First-principles data

When G-phase Ta₆Co₁₆Ge₇ is calculated with r²SCAN, the D(EF) is 0.54 per eV per atom.

We ran MS2 on NbIr₄ [I4/m] and found that its electronic DOS in a window of about ±0.2 eV centered on the Fermi energy is 0.800 states/eV per atom.